Simulation summary

YNiIn5 (P4/mmm, #123)
functional: r2SCAN meta-GGA
remark: metallic, and in good metals electrons carry most of the heat
Pugh's ratio B/G: 2.58
longitudinal wave velocity: 3.75 km s⁻¹
v_t: 1.90 km s⁻¹
Debye velocity: 2.13 km s⁻¹
Debye temperature T_D: 225 K
κ_L,min: 0.53 W/(m·K)

Y3RuIn3Sn2 (P-62m, #189)
functional: r2SCAN meta-GGA
remark: metallic, and in good metals electrons carry most of the heat
Pugh's ratio B/G: 1.66
longitudinal wave velocity: 4.34 km s⁻¹
v_t: 2.51 km s⁻¹
Debye velocity: 2.78 km s⁻¹
Debye temperature T_D: 286 K
κ_L,min: 0.62 W/(m·K)